Formula  Functional  Remark  Result  experiment
Bi(0001) (R3̄m) on top of CeO₂(111) (Fm3̄m)  r²SCAN+rVV10  this method failed a lab check: work of separation  work of separation 0.40 J/m²  -
Pd(111) deposited on Al₂O₃(011̄2) (corundum structure)  r²SCAN+rVV10  this method failed a lab check: a work of adhesion's change between two substrates  work of separation 1.38 J/m²; work of adhesion (at most twice the metal's surface energy) 1.38 J/m²; contact angle 106 degrees  Pd on Al2O3: work of adhesion = 0.735 J/m² (liquid metal, at metal's melting point)
PtGe(001) (Pnma) on top of SrZrO₃(010) (Pnma)  r²SCAN+rVV10  this method failed a lab check: work of separation  work of separation 1.26 J/m²  -
InN(101̄0) (P6₃mc) on top of AlN(101̄0) (P6₃mc)  r²SCAN+rVV10  -  work of separation 1.92 J/m²; shortest distance across 1.55 Å  -
Y(0001) deposited on BaF₂(111) (fluorite type)  r²SCAN+rVV10  this method failed a lab check: a work of adhesion's change between two substrates  work of separation 0.76 J/m²; work of adhesion (at most twice the metal's surface energy) 0.76 J/m²; contact angle 112 degrees  -
Fm-3m Au(111) on Pm-3m LuMg(111)  r²SCAN+rVV10  -  work of separation 3.80 J/m²; shortest distance across 2.64 Å; contact potential 2.27 eV  -
ZnO(101̄0) (P6₃mc) on top of 6H SiC(0001)A, lattice match 2  r²SCAN+rVV10  -  work of separation 4.58 J/m²; shortest distance across 1.67 Å  -
Dy(101̄0) (P6₃/mmc) on top of NiSi(001) (Pnma)  r²SCAN+rVV10  -  work of separation 3.51 J/m²; shortest distance across 2.68 Å; contact potential -1.16 eV  -
ZnTe(111)B (F4̄3m) on top of Bi₂GeTe₄(0001) (R3̄m)  r²SCAN+rVV10  -  work of separation 0.341 J/m²; shortest distance across 2.71 Å  -
F-43m GaP(110) on P-3m1 La2O2S(01-11)  r²SCAN+rVV10  -  work of separation 0.75 J/m²; shortest distance across 1.92 Å; interface dipole 1.57 eV  -
MoO₃(100) (Pnma) on top of RbI(110) (Fm3̄m)  r²SCAN+rVV10  -  work of separation 0.230 J/m²; shortest distance across 2.92 Å; interface dipole 0.922 eV  -
Imm2 Cu2SnTe3(010) on Fddd TiSi2(010)  r²SCAN+rVV10  -  work of separation 1.54 J/m²; shortest distance across 2.25 Å; contact potential 0.06 eV  -